First-principles data

Q: What does r2SCAN give for PdAlIrO₆ in P3̄1c?
A: The field gradient Vzz (Al) is 0.16 ×10²¹ V/m², the field gradient's asymmetry (Al) is 0.00, the quadrupole coupling size (Al) is 0.569 MHz, the highest NQR line (Al) is 0.171 MHz, the field gradient Vzz (O) is 10.6 ×10²¹ V/m² and the field gradient's asymmetry (O) is 0.79.

Task: estimate the r2SCAN+rVV10 result for KHg₂AuCl₈ in P1̄.
Answer: field gradient Vzz (K) -2.85 ×10²¹ V/m², field gradient's asymmetry (K) 0.27, quadrupole coupling size (K) 4.15 MHz and highest NQR line (K) 2.10 MHz

Q: What does r2SCAN+rVV10 give for LaBr2F in P63/mmc?
A: The field gradient Vzz (La) is 14.3 ×10²¹ V/m², the field gradient's asymmetry (La) is 0.00, the quadrupole coupling size (La) is 71.2 MHz, the highest NQR line (La) is 15.2 MHz, the field gradient Vzz (Br) is 1.95 ×10²¹ V/m² and the field gradient's asymmetry (Br) is 0.00.

Q: What does r2SCAN give for KAg₅Cl₆ in C2/m?
A: The field gradient Vzz (K) is 0.30 ×10²¹ V/m², the field gradient's asymmetry (K) is 0.22, the quadrupole coupling size (K) is 0.440 MHz and the highest NQR line (K) is 0.222 MHz.

Task: estimate the r2SCAN result for AgC4PN4F2 in Pbcm.
Answer: field gradient Vzz (Ag) -3.62 ×10²¹ V/m², field gradient's asymmetry (Ag) 0.28, field gradient Vzz (P) -1.49 ×10²¹ V/m², field gradient's asymmetry (P) 0.65, field gradient Vzz (F) 17.9 ×10²¹ V/m² and field gradient's asymmetry (F) 0.12

Q: What does r2SCAN give for Rb3NaIr2O8 in C2/m?
A: The field gradient Vzz (Na) is -0.53 ×10²¹ V/m², the field gradient's asymmetry (Na) is 0.27, the quadrupole coupling size (Na) is 1.34 MHz and the highest NQR line (Na) is 0.676 MHz.

Q: What does r2SCAN+rVV10 give for SnBi₂Te in P4/nmm?
A: The field gradient Vzz (Sn) is -6.63 ×10²¹ V/m², the field gradient's asymmetry (Sn) is 0.01, the field gradient Vzz (Te) is 2.23 ×10²¹ V/m² and the field gradient's asymmetry (Te) is 0.04.

Task: estimate the r2SCAN result for Cu₃S₂ in P4̄2₁m.
Answer: field gradient Vzz (S) -3.40 ×10²¹ V/m², field gradient's asymmetry (S) 0.59, quadrupole coupling size (S) 5.70 MHz and highest NQR line (S) 3.01 MHz

Task: estimate the r2SCAN+rVV10 result for K2CeSc2Se6 in C2/m.
Answer: field gradient Vzz (K) -1.64 ×10²¹ V/m², field gradient's asymmetry (K) 0.07, quadrupole coupling size (K) 2.40 MHz, highest NQR line (K) 1.20 MHz, field gradient Vzz (Ce) 5.26 ×10²¹ V/m² and field gradient's asymmetry (Ce) 0.02

Task: estimate the r2SCAN+rVV10 result for AgAlSe₂ in P4₂/m.
Answer: field gradient Vzz (Ag) -20.1 ×10²¹ V/m², field gradient's asymmetry (Ag) 0.23, field gradient Vzz (Al) -0.51 ×10²¹ V/m², field gradient's asymmetry (Al) 0.00, quadrupole coupling size (Al) 1.80 MHz and highest NQR line (Al) 0.540 MHz

Task: estimate the r2SCAN+U result for KFe₂Mo₂O₁₀H₃ in C2/m.
Answer: field gradient Vzz (Mo) -2.39 ×10²¹ V/m², field gradient's asymmetry (Mo) 0.07, quadrupole coupling size (Mo) 1.27 MHz and highest NQR line (Mo) 0.381 MHz

Task: estimate the r2SCAN result for BaSrGa₂Si₂ in P3̄m1.
Answer: field gradient Vzz (Si) -1.46 ×10²¹ V/m² and field gradient's asymmetry (Si) 0.00

Task: estimate the r2SCAN result for La2MgNi4Sb3 in P-4m2.
Answer: field gradient Vzz (La) 5.40 ×10²¹ V/m², field gradient's asymmetry (La) 0.79, quadrupole coupling size (La) 26.9 MHz, highest NQR line (La) 5.38 MHz, field gradient Vzz (Mg) -0.25 ×10²¹ V/m² and field gradient's asymmetry (Mg) 0.00

Task: estimate the r2SCAN result for Sr₆N₃H₂Br in P3̄m1.
Answer: field gradient Vzz (H) 0.02 ×10²¹ V/m², field gradient's asymmetry (H) 0.00, quadrupole coupling size (H) 0.0014 MHz, highest NQR line (H) 0.001 MHz, field gradient Vzz (Br) 8.50 ×10²¹ V/m² and field gradient's asymmetry (Br) 0.00

Task: estimate the r2SCAN result for Ni₅GeB in P4/mmm.
Answer: field gradient Vzz (Ge) -0.14 ×10²¹ V/m², field gradient's asymmetry (Ge) 0.00, quadrupole coupling size (Ge) 0.664 MHz, highest NQR line (Ge) 0.111 MHz, field gradient Vzz (B) 0.23 ×10²¹ V/m² and field gradient's asymmetry (B) 0.00

Task: estimate the r2SCAN result for MoFe2ZnN in P4/mmm.
Answer: field gradient Vzz (Mo) -12.5 ×10²¹ V/m², field gradient's asymmetry (Mo) 0.00, quadrupole coupling size (Mo) 6.64 MHz, highest NQR line (Mo) 1.99 MHz, field gradient Vzz (Fe) 5.83 ×10²¹ V/m² and field gradient's asymmetry (Fe) 0.50

Task: estimate the r2SCAN result for Y₁₆Mg₃Pd₄Al in R3m.
Answer: field gradient Vzz (Mg) 0.35 ×10²¹ V/m², field gradient's asymmetry (Mg) 0.03, quadrupole coupling size (Mg) 1.71 MHz, highest NQR line (Mg) 0.512 MHz, field gradient Vzz (Al) 0.42 ×10²¹ V/m² and field gradient's asymmetry (Al) 0.00

Task: estimate the r2SCAN+U result for Cs₂InV₂F₇ in I4/mmm.
Answer: field gradient Vzz (Cs) 2.25 ×10²¹ V/m², field gradient's asymmetry (Cs) 0.00, quadrupole coupling size (Cs) 0.186 MHz, highest NQR line (Cs) 0.040 MHz, field gradient Vzz (In) 0.176 ×10²¹ V/m² and field gradient's asymmetry (In) 0.00

Q: What does r2SCAN give for La₃MnAl₃Si₂ in P6̄2m?
A: The field gradient Vzz (La) is 8.43 ×10²¹ V/m², the field gradient's asymmetry (La) is 0.27, the quadrupole coupling size (La) is 42.0 MHz, the highest NQR line (La) is 8.93 MHz, the field gradient Vzz (Mn) is -3.71 ×10²¹ V/m² and the field gradient's asymmetry (Mn) is 0.00.

Q: What does r2SCAN give for Sc₅Zn₂Ga₅ in Immm?
A: The field gradient Vzz (Zn) is 2.79 ×10²¹ V/m², the field gradient's asymmetry (Zn) is 0.27, the quadrupole coupling size (Zn) is 8.23 MHz and the highest NQR line (Zn) is 2.43 MHz.

Task: estimate the r2SCAN result for Zr₂FeRh in P4/mmm.
Answer: field gradient Vzz (Zr) 0.80 ×10²¹ V/m², field gradient's asymmetry (Zr) 0.14, quadrupole coupling size (Zr) 3.39 MHz, highest NQR line (Zr) 1.01 MHz, field gradient Vzz (Fe) -0.70 ×10²¹ V/m² and field gradient's asymmetry (Fe) 0.00

Q: What does r2SCAN give for Ce5Si3 in P63/mcm?
A: The field gradient Vzz (Si) is 1.07 ×10²¹ V/m² and the field gradient's asymmetry (Si) is 0.53.

Q: What does r2SCAN give for V₂WFe in P4/mmm?
A: The field gradient Vzz (Fe) is -2.76 ×10²¹ V/m² and the field gradient's asymmetry (Fe) is 0.00.

Task: estimate the r2SCAN result for AgNi5Te8 in F-43m.
Answer: field gradient Vzz (Ag) 0.00 ×10²¹ V/m²

Task: estimate the r2SCAN result for Ba₂GeO₄ in Pnma.
Answer: field gradient Vzz (Ge) -2.79 ×10²¹ V/m², field gradient's asymmetry (Ge) 0.91, quadrupole coupling size (Ge) 13.2 MHz and highest NQR line (Ge) 2.05 MHz

Q: What does r2SCAN give for K₂SnCl₄·H₂O in Pnma?
A: The field gradient Vzz (O) is -15.1 ×10²¹ V/m², the field gradient's asymmetry (O) is 0.79, the quadrupole coupling size (O) is 9.32 MHz and the highest NQR line (O) is 2.55 MHz.

Task: estimate the r2SCAN result for Sc₂RhSn₆ in Cmmm.
Answer: field gradient Vzz (Sc) -0.85 ×10²¹ V/m², field gradient's asymmetry (Sc) 0.30, quadrupole coupling size (Sc) 4.50 MHz and highest NQR line (Sc) 0.957 MHz

Q: What does r2SCAN+rVV10 give for In₄GaBr₅ in I4/m?
A: The field gradient Vzz (In) is 3.15 ×10²¹ V/m², the field gradient's asymmetry (In) is 0.88, the quadrupole coupling size (In) is 58.7 MHz, the highest NQR line (In) is 9.15 MHz, the field gradient Vzz (Ga) is 1.66 ×10²¹ V/m² and the field gradient's asymmetry (Ga) is 0.00.

Q: What does r2SCAN+rVV10 give for PtTi₃S₈ in R3̄m?
A: The field gradient Vzz (Ti) is -2.14 ×10²¹ V/m², the field gradient's asymmetry (Ti) is 0.28, the quadrupole coupling size (Ti) is 12.8 MHz and the highest NQR line (Ti) is 2.72 MHz.

Q: What does r2SCAN+rVV10 give for Tl₂AgBiBr₆ in P2₁/c?
A: The field gradient Vzz (Tl) is -3.74 ×10²¹ V/m², the field gradient's asymmetry (Tl) is 0.09, the field gradient Vzz (Ag) is 1.63 ×10²¹ V/m², the field gradient's asymmetry (Ag) is 0.52, the field gradient Vzz (Bi) is 1.96 ×10²¹ V/m² and the field gradient's asymmetry (Bi) is 0.51.

Task: estimate the r2SCAN result for HfGa₃ in I4/mmm.
Answer: field gradient Vzz (Hf) -0.63 ×10²¹ V/m², field gradient's asymmetry (Hf) 0.00, quadrupole coupling size (Hf) 51.6 MHz and highest NQR line (Hf) 11.1 MHz

Task: estimate the r2SCAN+rVV10 result for BaCdI₄ in I4₁/amd.
Answer: field gradient Vzz (Ba) 0.117 ×10²¹ V/m², field gradient's asymmetry (Ba) 0.00, quadrupole coupling size (Ba) 0.665 MHz, highest NQR line (Ba) 0.333 MHz, field gradient Vzz (Cd) -3.97 ×10²¹ V/m² and field gradient's asymmetry (Cd) 0.00